First-principles data

| formula | space group | system | theory | remark | result |
|---|---|---|---|---|---|
| monoclinic HgCd5O6 | C2/m, monoclinic | - | r2SCAN meta-GGA | without LO-TO splitting | highest-frequency Γ mode without LO–TO splitting 439 cm-1 |
| rhombohedral RbLuSe2(10-14) covered by MAX-phase V2GaC(0001) | - | - | r2SCAN+rVV10 | - | minimum distance across the interface d_min 2.52 Å; potential step due to the interface dipole 2.66 eV |
| hexagonal Sc6NiGa2 | P-62m, hexagonal | v_Sc (q = 0) defect (14-fold site), 27-atom cell, from the pure elements | HSE06 hybrid DFT | doubtful: it includes the strain energy of another functional's geometry | E_f 2.23 eV |
| antiferroelectric lead(II) zirconate | - | - | r2SCAN meta-GGA | - | EFG Vzz (Zr) -2.87 ×10²¹ V/m²; EFG asymmetry (Zr) 0.62; magnitude of e²qQ/h at the Zr site 12.2 MHz; highest zero-field quadrupole resonance frequency of the Zr nuclei 3.44 MHz |